Rb2Hg3S4 (space group No. 72), Rb-site vacancy (VRb), in the growth that favours it most by r2SCAN+rVV10 with HSE06 band edges (remark: further charges may be stable) → E_form at the VBM (q = 0) 1.44 eV, E_form at the VBM (q = -1) 1.90 eV
AuSbO3 (space group No. 12), Sb on the Au site (SbAu), in equilibrium with the phases into which the crystal would decompose by r2SCAN with HSE06 band edges (remark: further charges may be stable; The perfect crystal gains by a distortion that a defect or a carrier set off in another calculation, so it is probably unstable at 0 K, and these numbers are for the undistorted form) → E_form at the VBM (q = +2) 3.40 eV